Within PBEsol, trigonal SnGa2Ni2 (space group P-3m1) is found to have a cell volume V (5 atoms) of 75.49 Å³.